Computed values

r2SCAN+rVV10 predicts that alpha-K2Hg3Sn2S8 has a Pugh's ratio B/G of 1.96, a longitudinal speed of sound of 2.73 km s⁻¹, a shear wave velocity of 1.50 km s⁻¹, an average elastic wave velocity vm of 1.67 km s⁻¹, a Debye temperature of 166 K and a minimum phonon thermal conductivity of 0.35 W/mK.
DFT-r2SCAN gives LiOsF6 (space group P312) (remark: doubtful: two programs disagree under PBEsol) a largest local magnetic moment (spin contribution) of 1.674 Bohr magnetons.